Calculated properties

Ta4C3N (space group Pm-3m, #221) by r2SCAN => pressure dependence ∂ν_i/∂P of the highest-frequency vibration 2.9 cm-1/GPa, mode Grüneisen parameter γ of the highest optical phonon 1.62, minimum Grüneisen coefficient of vibrational modes with wavenumbers of at least 50 cm-1 1.3, B 342 GPa